Calculated properties

The point defect Cu_i in indium tribromide (space group R-3) was studied in r2SCAN+rVV10 with HSE06 band edges (remark: further charges may be stable), where its zero-phonon line (ZPL) for electron capture at q = +2 equals 2.90 eV, its Franck-Condon shift d_FC for capture of an electron by a center of charge +2 equals 0.60 eV, its average phonon energy for electron capture in charge state +2 equals 16 meV, its lower bound on the Huang–Rhys factor S for electron capture in charge state +2 equals 37.9 and its E_em (radiative e⁻ capture, initial charge +2) equals 2.30 eV. Within r2SCAN with HSE06 band edges, the point defect Fe_Cu in CdCu2GeTeS3 (space group Cm) is found to have a zero-phonon transition energy for hole capture by the q = 0 defect of 0.92 eV, a relaxation energy for hole capture in charge state 0 of 0.11 eV, an emission maximum assuming radiative hole capture by a center of charge 0 of 0.81 eV and a free-to-bound emission linewidth at 300 K (hole capture in charge state 0) of 0.17 eV.